Q: What does DFT (r2SCAN) give for Ca2La3V3O13 [P63/m, #176]?
A: The unit cell volume (Z = 2) is 607.3 Å³.

Q: What does r2SCAN+rVV10 give for WSe3Br6 [R-3, #148]?
A: The unit cell volume (hexagonal axes) is 1864 Å³ and the number of formula units Z is 6.

Q: What does DFT (r2SCAN) give for Cs3NbO2(O2)2 [P1, #1]?
A: The volume of the conventional unit cell (20 atoms) is 439.6 Å³ and the volume per atom is 21.98 Å³.

Q: What does EAM (force field) give for Co3PdNi2 [P3m1, #156]?
A: The cell volume V (6 atoms) is 71.01 Å³ and the volume per atom is 11.84 Å³.